{"formula": "Cu2RuPtZn", "sg": "C2", "xc": "r2SCAN", "unit cell volume (20 atoms) [Å³]": 263.5}